Computed values

r2SCAN+rVV10 and r2SCAN predicts that Ag2MgSnSe4 (I-42m, tetragonal) (remark: signs depend on the cell's orientation) has a piezoelectric stress constant (e14) of -0.24 C/m2 and a piezoelectric stress constant (e36) of -0.22 C/m2.

r2SCAN predicts that zinc(II) oxide (R3m, rhombohedral) (remark: signs depend on the cell's orientation) has a piezoelectric stress constant (e15) of -0.50 C/m2, a piezoelectric stress constant (e22) of -0.36 C/m2, a piezoelectric stress constant (e31) of -0.57 C/m2 and a piezoelectric stress constant (e33) of 1.12 C/m2.

r2SCAN and HSE06 gives Gd3MgAlS7 (P63, hexagonal) (remark: signs depend on the cell's orientation) a piezoelectric stress constant (e14) of 0.02 C/m2, a piezoelectric stress constant (e15) of 0.06 C/m2, a piezoelectric stress constant (e31) of -0.12 C/m2 and a piezoelectric stress constant (e33) of -1.08 C/m2.